DFT results

orthorhombic MgCd3S4 (space group Cmcm)
functional: r²SCAN+rVV10
net moment: 0.00 μB per atom

hexagonal Tb2Al (space group P63/mmc)
functional: DFT (PBEsol)
remark: 4f moments left out
net moment: 0.00 μB per atom

YRh3B2 (space group P6/mmm)
functional: r2SCAN meta-GGA
net moment: 0.00 μB per atom

ThPtBi (space group F-43m)
functional: r²SCAN+rVV10
net moment: 0.00 μB per atom

orthorhombic GeRuO4 (space group Cmmm)
functional: DFT-LDA
net moment: 0.00 μB per atom

tetragonal Ba4Sc2Zr2O11 (space group P4/mmm)
functional: r2SCAN meta-GGA
net moment: 0.00 μB per atom

monoclinic Li5Zn2Ni3In5O15 (space group C2)
functional: r2SCAN meta-GGA
net moment: 0.00 μB per atom

1T-VSe2, at 1 GPa
functional: rVV10
net moment: 0.25 μB per atom

orthorhombic Cs2HgSiTe4 (space group Fddd)
functional: r²SCAN+rVV10
net moment: 0.00 μB per atom

tetragonal Y3Co2Ga (space group P4/mmm)
functional: r2SCAN meta-GGA
remark: doubtful
net moment: 0.24 μB per atom

CaCdSe2 (space group P4/nmm)
functional: r²SCAN+rVV10
net moment: 0.00 μB per atom

RbLuCuS3 (space group Cmcm)
functional: r2SCAN meta-GGA
net moment: 0.00 μB per atom

rhombohedral NiMoF6 (space group R-3)
functional: r²SCAN+U
net moment: 0.00 μB per atom

cubic Zr3N (space group Im-3)
functional: r2SCAN meta-GGA
remark: the magnetic order is undecided
net moment: 0.12 μB per atom

orthorhombic TlCdAsSe3 (space group Pmn21)
functional: r2SCAN meta-GGA
net moment: 0.00 μB per atom

Co2PdPt2 (space group C2/m)
functional: r2SCAN meta-GGA
net moment: 1.05 μB per atom

tetragonal Ba3Sn3N4 (space group I4mm)
functional: r2SCAN meta-GGA
net moment: 0.00 μB per atom

orthorhombic Pd2Zn (space group Pnma)
functional: r2SCAN meta-GGA
net moment: 0.00 μB per atom

monoclinic V3Pd7 (space group C2/m), spins alternating (010) planes
functional: DFT (PBEsol)
net moment: 0.00 μB per atom

triclinic Dy2CuGe4O12 (space group P-1)
functional: r2SCAN meta-GGA
remark: 4f moments left out; the magnetic order is undecided
net moment: 0.05 μB per atom

trigonal Gd2SiAt2 (space group P-3m1)
functional: r²SCAN+rVV10
net moment: 0.00 μB per atom

triclinic CuIn2GeO6 (space group P1)
functional: r2SCAN meta-GGA
net moment: 0.00 μB per atom

monoclinic Sr3IrO5 (space group P21)
functional: r2SCAN meta-GGA
remark: the magnetic order is undecided
net moment: 0.11 μB per atom

monoclinic Ti4N3 (space group P2/c)
functional: r2SCAN meta-GGA
net moment: 0.00 μB per atom

rhombohedral Mn3O2(SO4) (space group R3)
functional: r²SCAN+U
net moment: 0.00 μB per atom

Rh2Si (space group Pnma)
functional: optB86b-vdW
net moment: 0.00 μB per atom

monoclinic Co4NiIr5 (space group P2/m)
functional: r2SCAN meta-GGA
net moment: 1.01 μB per atom

tetragonal MgTe (space group P4/nmm)
functional: optB86b-vdW
net moment: 0.00 μB per atom

cubic VWCrMn (space group F-43m)
functional: r2SCAN meta-GGA
net moment: 0.07 μB per atom

monoclinic Ag3InBr2F6 (space group C2/m)
functional: r2SCAN meta-GGA
net moment: 0.00 μB per atom

tetragonal VCr8 (space group I4/mmm)
functional: r2SCAN meta-GGA
net moment: 0.00 μB per atom

Li2PtAl3O6 (space group R-3m)
functional: DFT (PBEsol)
net moment: 0.00 μB per atom